First-principles data

ZrO2 [P42/nmc] | PBE0 | volume of the unit cell: 67.02 Å³ | number of formula units Z: 2
monoclinic MoReS2Te2 [No. 8] | r2SCAN+D3(BJ) | volume of the unit cell: 516.3 Å³ | number of formula units Z: 4
rhombohedral zinc hexafluorozirconate [No. 148] | PBEsol (remark: doubtful) | volume of the unit cell (hexagonal axes): 389.3 Å³ | number of formula units Z: 3
trigonal Li2RhInO4 [No. 164] | optB86b-vdW | volume of the unit cell (8 atoms): 101.6 Å³
W3MoS8 [Pm] | rev-vdW-DF2 | volume of the unit cell (12 atoms): 215.0 Å³
tetragonal LiLaI4 [No. 88] | r2SCAN+rVV10 | volume of the unit cell: 884.2 Å³ | number of formula units Z: 4
orthorhombic Zn3CdTe4 [No. 38] | WC | volume of the unit cell: 494.2 Å³ | number of formula units Z: 2
CaRuP [P4/nmm] | r²SCAN (remark: doubtful: the cell's symmetry or starting geometry may have kept it from a lower structure) | volume of the unit cell: 110.8 Å³ | number of formula units Z: 2
orthorhombic CsNa2NiO3 [No. 59] | r²SCAN | volume of the unit cell: 237.3 Å³ | number of atoms in the cell: 14 | volume per atom: 16.95 Å³
monoclinic Fr2NaLi3P2 [No. 6] | PBEsol | volume of the unit cell: 213.3 Å³ | number of atoms in the cell: 8
tetragonal RaAgSCl [No. 129] | rSCAN | volume of the unit cell: 213.6 Å³ | number of formula units Z: 2 | volume per atom: 26.70 Å³
orthorhombic Ag2PdS2 [No. 36] | HSE06 (remark: doubtful: it relaxed to a cell whose proportions differ from the given one's by over 8%) | volume of the unit cell: 394.0 Å³ | number of formula units Z: 4
trigonal Pb3Zn3Se5Te [No. 156] | PET-OMAD-S (machine-learned potential) | volume of the unit cell (Z = 1): 361.4 Å³
In4BP4Sb [Imm2] | MACE-MPA-0 (machine-learned potential) | volume of the unit cell: 496.1 Å³ | number of formula units Z: 2
Y2TiInN [P4/mmm] | r²SCAN | volume of the unit cell (5 atoms): 100.3 Å³ | volume per atom: 20.06 Å³
orthorhombic MgRh2Pb [No. 51] | r²SCAN | volume of the unit cell (Z = 2): 133.4 Å³ | volume per atom: 16.68 Å³